Simulation summary

formula; symmetry; case; theory; calculated band gap [eV]
ordered Cd₀.₆Zn₀.₄S₀.₄Te₀.₆(100) surface; Imm2; 4.3 Å film; r2SCAN meta-GGA; 1.66
TaOI2Cl; C2/m; -; r2SCAN+rVV10; 1.30